- VPd₉In₂ (space group P4/mmm, no. 123): r²SCAN elastic constant (C11) 212 GPa, elastic constant (C12) 152 GPa, elastic constant (C13) 140 GPa, elastic constant (C33) 200 GPa, elastic constant (C44) 81.0 GPa, elastic constant (C66) 89.5 GPa
- La5Zn2O2 (space group Ima2): r²SCAN+rVV10 elastic constant (C11) 84.2 GPa, elastic constant (C12) 49.4 GPa, elastic constant (C13) 44.1 GPa, elastic constant (C22) 85.5 GPa, elastic constant (C23) 43.7 GPa, elastic constant (C33) 86.9 GPa
- Pd₄Zn₃ (space group R-3, no. 148): r²SCAN (remark: elastically unstable) elastic constant (C11) 235 GPa, elastic constant (C12) 147 GPa, elastic constant (C13) 108 GPa, elastic constant (C33) 264 GPa, elastic constant (C44) 8.6 GPa, elastic constant (C14) -28.5 GPa
- La₈CoNi₂ (space group C2/m, no. 12): r²SCAN elastic constant (C46) -1.7 GPa
- C₃H₃O₂N₄I (space group P-1, no. 2): r²SCAN+rVV10 elastic constant (C24) 0.4 GPa, elastic constant (C25) 2.2 GPa, elastic constant (C26) 4.5 GPa, elastic constant (C34) -1.1 GPa, elastic constant (C35) 3.5 GPa, elastic constant (C36) -1.5 GPa
- C₂₇H₂₀Br₂O₃ (space group P1, no. 1): r²SCAN+rVV10 elastic constant (C45) -0.3 GPa, elastic constant (C46) 0.8 GPa, elastic constant (C56) 0.7 GPa
- Au6In2Si (space group R-3m): r²SCAN elastic constant (C11) 143 GPa, elastic constant (C12) 97.8 GPa, elastic constant (C13) 90.1 GPa, elastic constant (C33) 144 GPa, elastic constant (C44) 21.6 GPa, elastic constant (C14) 3.8 GPa
- Mg₂Cr₃O₈ (space group P-1, no. 2): r²SCAN+U elastic constant (C11) 320 GPa, elastic constant (C12) 95.0 GPa, elastic constant (C13) 106 GPa, elastic constant (C22) 160 GPa, elastic constant (C23) 118 GPa, elastic constant (C33) 300 GPa
- C₇H₅N₃O₂ (space group P-1, no. 2): r²SCAN+rVV10 elastic constant (C24) 2.0 GPa, elastic constant (C25) 1.4 GPa, elastic constant (C26) 3.7 GPa, elastic constant (C34) 17.2 GPa, elastic constant (C35) 8.3 GPa, elastic constant (C36) 9.5 GPa
- Ca₄PdN₂ (space group Cmcm, no. 63): r²SCAN elastic constant (C11) 126 GPa, elastic constant (C12) 37.0 GPa, elastic constant (C13) 37.4 GPa, elastic constant (C22) 108 GPa, elastic constant (C23) 51.9 GPa, elastic constant (C33) 108 GPa
- BaPtIrO₆ (space group P312, no. 149): r²SCAN and HSE06 elastic constant (C11) 182 GPa, elastic constant (C12) 106 GPa, elastic constant (C13) 65.8 GPa, elastic constant (C33) 111 GPa, elastic constant (C44) 34.5 GPa, elastic constant (C15) -12.4 GPa
- NiRh₆Zn (space group C2/m, no. 12): r²SCAN elastic constant (C11) 401 GPa, elastic constant (C12) 190 GPa, elastic constant (C13) 146 GPa, elastic constant (C22) 354 GPa, elastic constant (C23) 195 GPa, elastic constant (C33) 395 GPa